Simulation summary

- AgCaScF6 [P3]: vdW-DF2 cell volume 114.4 Å³, number of atoms in the cell 9